Simulation summary

Q: What does r2SCAN shifted to the HSE06 gap with spin–orbit coupling give for Tl5AtCl4 (C2/m)?
A: The n (λ = 589 nm, E at 52° to a) is 2.61, the n (λ = 589 nm, E at 23° to c) is 2.62 and the index of refraction for b-polarized light (589 nm) is 2.62.